Calculated properties

Task: estimate the r2SCAN result for AlCo8 in I4/mmm, No. 139 (remark: metallic, and in good metals electrons carry most of the heat).
Answer: electronic thermal conductivity at 300 K from the Wiedemann–Franz law (PBEsol) 170 W/(m K), Pugh ratio (K/G) 2.13, vl 6.21 km/s, transverse sound velocity 3.34 km/s, average sound velocity 3.72 km/s, Debye temp. 497 K and minimum lattice contribution to the thermal conductivity 1.4 W/(m K)

Q: What does r2SCAN give for LaAl5 in P6/mmm?
A: The CIE L* is 86, the a* coordinate in CIELAB color space is -1, the b* value is 0.00 and the C* is 1.

Task: estimate the r2SCAN with HSE06 band edges result for B on the Si site in β-silicon nitride (in the growth that favours it most).
Answer: ΔEf(q = +1) with the Fermi energy at the VBM 3.52 eV, ΔEf(q = 0) with the Fermi energy at the VBM 3.10 eV and ΔEf(q = -1) with the Fermi energy at the VBM 4.13 eV

Task: estimate the r2SCAN with HSE06 band edges result for the O self-interstitial in tetragonal yttrium niobate in I4_1/a, No. 88.
Answer: number of unpaired spins in charge state +2 0.00, number of unpaired spins in charge state +1 1, number of unpaired spins in charge state 0 0.00 and number of unpaired spins in charge state -2 0.00

Q: What does r2SCAN give for MnPaTeS2 in P21/m?
A: The hull distance is 69 meV per atom, the crystal binding energy relative to isolated atoms is 4.88 eV atom⁻¹, the density is 6.62 g/cm^3 and the formation energy E_f calculated with spin–orbit coupling (SOC) is -1.328 eV atom⁻¹.

Task: estimate the r2SCAN with HSE06 band edges result for an As vacancy in barium orthoarsenate in R-3m, No. 166 (in the growth that favours it most).
Answer: formation energy for EF in the middle of the band gap 3.97 eV

Q: What does r2SCAN give for Ru14Sn9Ta5 in I4/mmm, No. 139?
A: The atomic volume is 16.2 Å^3/atom.

Q: What does r2SCAN give for Cd2GeP4 in Pnma, No. 62?
A: The cV(298 K) is 0.369 J g⁻¹ K⁻¹.

Q: What does r2SCAN give for Rh3Tc in P6_3/mmc, No. 194?
A: The atomic volume is 13.8 Å^3/atom.

Task: estimate the r2SCAN+rVV10 result for Cr2MnSe6(20-1) surface in C2/m, No. 12 (terminated by 3 Se over MnCr2).
Answer: specific surface energy 0.25 J m⁻²

Q: What does r2SCAN give for MoSc3 in Pnma, No. 62?
A: The volume-normalised absorption cross-section of a small spherical particle in water over 400–700 nm is 13 μm²/μm³ and the volume-normalised absorption cross-section of a small spherical particle in water over 700–1350 nm is 3.6 μm²/μm³.

Task: estimate the r2SCAN+rVV10 with HSE06 band edges result for O on the S site in niobium trisulfide in P2_1/c, No. 14 (site 4e at 0.38 0.16 0.59).
Answer: emission FWHM at 300 K for electron capture in charge state +1 0.30 eV

Task: estimate the r2SCAN result for BaP2Pd8 in C2/m, No. 12.
Answer: electric field gradient Vzz at Ba 6.09 ×10²¹ V/m², Ba-site field-gradient asymmetry parameter 0.64, abs(CQ) for Ba 34.7 MHz, highest Ba NQR frequency 18.5 MHz, electric field gradient Vzz at P -2.84 ×10²¹ V/m² and P-site field-gradient asymmetry parameter 0.90

Task: estimate the HSE06 with spin–orbit coupling result for Ba3Ge2Sr in Ibam, No. 72.
Answer: intrinsic Seebeck coefficient along the c axis at 300 K -214 μV/K, intrinsic Seebeck coefficient along the c axis at 600 K -113 μV/K and intrinsic Seebeck coefficient along the c axis at 900 K -65 μV/K

Task: estimate the PBEsol result for Al4AsGaSb4(100) surface in Imm2, No. 44 (8.6 Å film).
Answer: surface electron affinity χ 4.20 eV

Q: What does r2SCAN give for FNaO4PY in C2/m, No. 12?
A: The maximum polar-mode LO frequency ωLO is 1177 cm^-1.